Computed values

With r2SCAN+rVV10, we obtain for Na$_{3}$SnBi$_{2}$ (Fmmm) a median-to-maximum ratio of the plasma frequencies along the three principal axes of 0.86, a solar absorptance of a flat surface of 34 %, a light transmittance τ$_{v}$ of a layer of thickness 10 nm under daylight illumination of 47 %, a negative of the ratio of the real to the imaginary part of the permittivity at 1064 nm of 0.46, a reflectivity at 1064 nm of 72 % and an absolute reflectance anisotropy between polarizations at 1064 nm of 46 points.
Calculations on Y$_{4}$Ir$_{7}$Ge$_{6}$ (Im$\bar{3}$m) with r2SCAN meta-GGA yield a median-to-maximum ratio of the plasma frequencies along the three principal axes of 1, a solar absorptance of a flat surface of 54 %, a light transmittance τ$_{v}$ of a layer of thickness 10 nm under daylight illumination of 18 %, a negative of the ratio of the real to the imaginary part of the permittivity at 633 nm of 0.00, a reflectivity at 633 nm of 48 % and an absolute reflectance anisotropy between polarizations at 633 nm of 0 points.